r2SCAN meta-GGA predicts that TiSe in contact with 4H-SiC(0001) has a γ_int of 1.87 J m⁻².
r2SCAN meta-GGA predicts that PdSi on diamond(111) has a γ_int of 3.28 J m⁻².
r2SCAN meta-GGA predicts that YGe on ZnO(0001) has a γ_int of -5.11 J m⁻².
r2SCAN meta-GGA predicts that Ni₃Sn₄ in contact with ZnO(0001) has a γ_int of 1.00 J m⁻².
r2SCAN meta-GGA gives Mg in contact with diamond(001) a γ_int of 3.02 J m⁻².
r2SCAN meta-GGA predicts that TaSn₂ in contact with O-terminated diamond(001) has a γ_int of -2.13 J m⁻².
r2SCAN meta-GGA predicts that Ta in contact with Ga₂AsP(001) has a γ_int of 0.292 J m⁻².
r2SCAN meta-GGA predicts that Ni₂Si in contact with SiGe(001) has a γ_int of 1.24 J m⁻².
r2SCAN meta-GGA gives NbRh₃ in contact with CdZnTe₂(110) a γ_int of 1.12 J m⁻².
r2SCAN meta-GGA predicts that AuCu in contact with AlSb(110) has a γ_int of 0.49 J m⁻².
r2SCAN meta-GGA predicts that ZrNi₂Ga in contact with GaN(0001̄) has a γ_int of 0.61 J m⁻².
r2SCAN meta-GGA predicts that AuAl₂ in contact with AlGaN₂(0001̄) has a γ_int of 1.13 J m⁻².
r2SCAN meta-GGA predicts that Eu in contact with CdS(0001) has a γ_int of -5.85 J m⁻².
r2SCAN meta-GGA predicts that YGa₂ in contact with Si(110) has a γ_int of 0.76 J m⁻².
r2SCAN meta-GGA gives ZrIr₃ in contact with Ge(110) a γ_int of 0.00 J m⁻².
r2SCAN meta-GGA predicts that Sm in contact with BeTe(110) has a γ_int of -1.44 J m⁻².
r2SCAN meta-GGA gives RhGe on Ga2AsSb(110) a γ_int of 0.606 J m⁻².
r2SCAN meta-GGA gives PdSi in contact with Si(110), with segregated Ge a γ_int of 0.98 J m⁻².
r2SCAN meta-GGA gives HfSi in contact with ZnS(001) a γ_int of -0.225 J m⁻².
r2SCAN meta-GGA predicts that Zr5Ge3 on AlAs(001) has a γ_int of 0.39 J m⁻².
r2SCAN meta-GGA gives Rh₂Si in contact with Si(110), with segregated Sc a γ_int of -0.65 J m⁻².
r2SCAN meta-GGA predicts that CoGa₃ in contact with Si(001) has a γ_int of 0.86 J m⁻².
r2SCAN meta-GGA gives LaSi₂ in contact with Ga₂AsP(001) a γ_int of 0.14 J m⁻².
r2SCAN meta-GGA gives Zr₆FeAl₂ in contact with InAlAs₂(001) a γ_int of -0.35 J m⁻².